Simulation summary

HT-clinoenstatite MgSiO3, silicon on the magnesium site (SiMg), site 4e at 0 0.1 0.25, in the growth that favours it most
functional: r²SCAN with HSE06 band edges
remark: further charges may be stable
formation energy with Fermi level at valence band top (charge +2): -5.03 eV
formation energy with Fermi level at valence band top (charge 0): 4.13 eV

tetragonal intermetallic PdAuAgIn (space group I-4m2, No. 119)
functional: HSE06
lowest optical phonon at the zone centre (negative if imaginary): 85.56 cm⁻¹

CoInGa2(BO3)4 (space group R-3)
functional: r2SCAN
formation energy: -2.20 eV/atom

rhombohedral calcium lanthanum zinc germanide (Ca2LaZn2Ge2) (space group R-3m, No. 166)
functional: r²SCAN+rVV10
wavelength (dip in reflectance): 470 nm
reflectance (dip in reflectance): 40 %

tetragonal intermetallic TiNi2Pd2Cu3 (space group P4mm, No. 99), on the lattice of MnNi2Pd2Cu3
functional: r²SCAN-L
density of states within about 0.2 eV of the Fermi level: 0.305 states/eV per atom

hexagonal tungsten nitride (W2N) (space group P63/mmc, No. 194), at 600 K
functional: r2SCAN
frequency below which heat is carried (50%): 135 cm-1
frequency below which heat is carried (90%): 187 cm-1

rhombohedral indium zirconium iodide (In2ZrI6) (space group R-3, No. 148)
functional: r²SCAN+rVV10
electron mass (in the ab plane): 2.7 m_e
electron mass (along c): 3.1 m_e

trigonal tin silicide (SnSi3) (space group P3m1, No. 156)
functional: r²SCAN+SOC
density of states within about 0.4 eV of the Fermi level: 0.078 states/eV per atom

tetragonal cobalt tungsten silicide (Co2WSi3) (space group P-4m2, No. 115)
functional: optB86b-vdW
lowest optical phonon at the zone centre (negative if imaginary): 190.0 cm⁻¹

a-Sn-Ga-In-O (cation ratio Sn:Ga:In = 71:15:14)
functional: r²SCAN+rVV10
remark: a learned potential made the glass; this method failed its lab check; its conductivities tend to be low
Allen-Feldman thermal conductivity (100 K): 0.427 W/(m K)
Allen-Feldman thermal conductivity (150 K): 0.575 W/(m K)
Allen-Feldman thermal conductivity (200 K): 0.679 W/(m K)
Allen-Feldman thermal conductivity (250 K): 0.753 W/(m K)
Allen-Feldman thermal conductivity (400 K): 0.870 W/(m K)
Allen-Feldman thermal conductivity (500 K): 0.906 W/(m K)

hexagonal tantalum iron germanide (TaFeGe) (space group P63mc, No. 186), (11-20) facet, 6.1 Å film
functional: HSE06
magnetic moment: 0.90 μB/atom

orthorhombic zirconium palladium bismuth arsenide (Zr3Pd4BiAs3) (space group I222, No. 23)
functional: PBEsol
formation energy: -0.67 eV/atom

orthorhombic intermetallic Ba2AgZn2 (space group Amm2, No. 38)
functional: r2SCAN
plasma frequency: 3.86 eV
rms Fermi velocity: 5.36 ×10⁵ m/s
resistivity times mean free path: 18.4 ×10⁻¹⁶ Ω m²
lowest plasma frequency: 3.48 eV
highest plasma frequency: 4.20 eV
resistivity times mean free path along best axis: 16.1 ×10⁻¹⁶ Ω m²

Mg2NbPd3Sb3 (space group Cc)
functional: r2SCAN
electron effective mass: 1.30 m_e

junction between β-Ga0.5Al1.5O3 and β-Ga1.5Al0.5O3 grown on β-Ga1.5Al0.5O3(−201)
functional: a dielectric-dependent hybrid + spin-orbit coupling
remark: this method failed a lab check: barrier for holes
hole barrier from the first layer into the second: -0.351 eV

ThSi2-type YSi2 (space group I41/amd, No. 141), (112) facet
functional: r2SCAN
work function: 4.04 eV
measured: YSi2 (phase not stated): work function 3.26 eV

Fm-3m LaBi(100)/P4/nmm BaHI(001)
functional: r²SCAN+rVV10 with HSE06 band edges
remark: this method failed a lab check: a barrier's change between two metals on one substrate
electron barrier: 1.35 eV
hole barrier: 2.14 eV

monoclinic Mg4Te3S (space group Cm, No. 8)
functional: PBEsol
electron effective mass: 0.23 m_e

film of PdBi2 on AlGaN2(0001)
functional: r²SCAN with HSE06 band edges
remark: this method failed its lab check
electron barrier: 1.30 eV
hole barrier: 2.88 eV

monoclinic gallium niobium oxide (GaNbO4) (space group C2/m, No. 12), oxygen self-interstitial (O_i)
functional: r²SCAN with HSE06 band edges
zero phonon line (hole capture at charge -2): 2.74 eV
relaxation energy (hole capture at charge -2): 1.27 eV
mean phonon energy (hole capture at charge -2): 42 meV
lower bound on the Huang Rhys factor (hole capture at charge -2): 29.8
classical barrier to nonradiative capture (hole capture at charge -2): 0.43 eV
emission peak if radiative (hole capture at charge -2): 1.47 eV

triclinic zinc tantalum oxide (ZnTaO3) (space group P-1, No. 2)
functional: r2SCAN
mean Bader charge (Zn): 0.69 e
mean Bader charge (Ta): 3.04 e
mean Bader charge (O): -1.25 e

Sc6IrGe2 (space group P-62m), 193Ir Mössbauer spectrum
functional: r2SCAN
isomer shift against Ir metal (Ir): 2.58 mm/s

monoclinic nickel platinum phosphide (NiPtP) (space group P21/m, No. 11)
functional: r2SCAN
electrons per atom (filled shells, Ni 3d): 8.8
band centre from the Fermi level (filled shells, Ni 3d): -2.38 eV
electrons per atom (filled shells, Pt 5d): 8.8
band centre from the Fermi level (filled shells, Pt 5d): -4.01 eV
electrons per atom (filled shells, P 3p): 3.6
band centre from the Fermi level (filled shells, P 3p): -5.71 eV

BaSrCu2Se2F2 (space group P4mm), La on Ba's site
functional: r²SCAN with HSE06 band edges
remark: further charges may be stable
unpaired electrons (charge +1): 0.00
unpaired electrons (charge 0): 1

ZrTa5C5 (space group C2/m)
functional: isotropic Eliashberg theory in r²SCAN
superconducting temperature by isotropic Eliashberg theory: 1.1 K

alarsite (AlAsO4), +1.5% biaxial strain in the (0001) plane, other dimensions held
functional: HSE06
remark: without LO-TO splitting
highest zone-center phonon: 1049 cm-1

Mn2Fe3Pt5 (space group P4/mmm)
functional: PBEsol+DMFT
remark: not the ground state
largest lasting moment of a d shell in the paramagnet: 3.798 μB
largest instantaneous moment of a d shell: 3.926 μB

c-BN, vacancy-sulfur pair (VB–SN)
functional: HSE06
remark: S_N–v_B(0) has rearranged away from the named sites
binding energy (positive if they attract) (S_N(+1) + v_B(-1) → S_N–v_B(0)): 3.91 eV

trigonal cesium silver iron iodide (CsAgFe2I8) (space group P-3, No. 147)
functional: r²SCAN+U+rVV10
hole mass (in the ab plane): 3.9 m_e
hole mass (along c): 2.1 m_e

orthorhombic intermetallic FeNi5Ir6 (space group Immm, No. 71)
functional: r²SCAN + spin-orbit coupling
orbital moments (spins along c, Fe): 0.093 μB
orbital moments (spins along a, Fe): 0.091 μB

triclinic C10H10CuN6O6 (space group P-1, No. 2)
functional: r²SCAN+rVV10
elastic constant (C44): 34.6 GPa
elastic constant (C55): 8.7 GPa
elastic constant (C66): 8.3 GPa
elastic constant (C14): -1.8 GPa
elastic constant (C15): 1.3 GPa
elastic constant (C16): -1.0 GPa

Sr4CuZnW2O12 (space group P4/m)
functional: r2SCAN
energy above hull: 20 meV/atom
cohesive energy: 5.73 eV/atom
density: 6.95 g/cm³
formation energy with spin-orbit coupling: -2.594 eV/atom